According to DFT (r2SCAN), Ag16Cu8RuO4(PO4)7 (P1) has a mass density of 6.19 g/cm3, an E_compound − E_competing phases of 96 meV per atom and a cohesive energy per atom of 4.24 eV/atom.
According to DFT (r2SCAN), Co3ZnIn2 (P4/mmm) has a resistivity–mean free path product along the worst axis of 31.7 ×10⁻¹⁶ Ω m².
At the DFT (r2SCAN) level, Hf2CoSi2 (C2/m) shows a C44 of 126 GPa, a C55 of 112 GPa, a C66 of 126 GPa, a C15 of -4.7 GPa, a C25 of 6.1 GPa and a C35 of 7.4 GPa.
According to DFT (r2SCAN), Hf3CrNi12 (P4/mmm) has a Hf 5d partial density of states at the Fermi level per eV per Hf atom of 0.13, a Cr 3d partial density of states at the Fermi level per eV per Cr atom of 2.87 and a Ni 3d partial density of states at the Fermi level per eV per Ni atom of 0.34.
At the DFT (r2SCAN) level, NiGe3P4 (I-42m) (T = 300 K) shows a phonon thermal conductivity (κ_ph) of 50 W m⁻¹ K⁻¹, an isotope-pure lattice thermal conductivity (LTC) of 56 W m⁻¹ K⁻¹, a lattice thermal conductivity at a grain size of 100 nm of 16 W m⁻¹ K⁻¹, a lattice thermal diffusivity of 26 mm²/s, a C_V of 1.91 MJ/(m³ K) and a specific-heat-weighted anharmonic phonon linewidth in percent of frequency of 0.50.
According to DFT (PBEsol), Li2HgSnSSe3 (Cm) has a shear sound speed (polycrystalline) of 1.617 km/s and an elastic Debye temperature θ_D of 185.4 K.
At the r2SCAN+U level, InPu2Br6 (P-31m) shows an average QTAIM atomic volume of In of 33.8 Å³, an average QTAIM atomic volume of Pu of 23.3 Å³ and an average QTAIM atomic volume of Br of 43.3 Å³.
According to r2SCAN+rVV10, LiB6C (Amm2) has a computed electronic band gap of 1.5 eV.
According to DFT (r2SCAN), Ho3Al2 (P4_2/mnm) has a modulus of rigidity of 41.6 GPa, an elastic modulus (E) of 103 GPa, a Poisson's ratio (μ) of 0.23, a mass density of 7.23 g/cm3, a B of 64.5 GPa and a universal elastic anisotropy (A_U) of 0.17. In the lab, Ho3Al2 (phase not stated) shows a density of 7.232 g/cm³ (X-ray density).
At the DFT (r2SCAN) level, the (1 1 0) face of Sc4PtAu3 (Im-3m) shows a specific surface energy of 1.2 J m⁻².
At the DFT (r2SCAN) level, Ga2SnO4 (Ama2) shows an average on-site force constant of Ga of 367 N/m, an average on-site force constant of Sn of 156 N/m and an average on-site force constant of O of 235 N/m.
At the r2SCAN shifted to the HSE06 gap level, SrNp2N4 (I4_1/amd) shows a refractive index for 589 nm light polarised normal to the c axis of 2.74 and a n_c(589 nm) of 3.20.